| Formula | Symmetry | Theory | Isochoric heat capacity (50 K) [J/(mol K)] | Isochoric heat capacity (100 K) [J/(mol K)] | Isochoric heat capacity (200 K) [J/(mol K)] | Isochoric heat capacity (298 K) [J/(mol K)] | Isochoric heat capacity (600 K) [J/(mol K)] | Isochoric heat capacity (1000 K) [J/(mol K)] | expt. |
|---|---|---|---|---|---|---|---|---|---|
| post-perovskite NaZnF3 | Cmcm | r2SCAN | 19.0 | 56.0 | 96.0 | 110.0 | 120.5 | 123.0 | - |
| MnP-type FeAs | Pnma | r2SCAN | 7.8 | 26.4 | 41.6 | 46.0 | 48.8 | 49.6 | heat capacity = 50.36 J/(mol K) (westerveldite, 298.15 K) |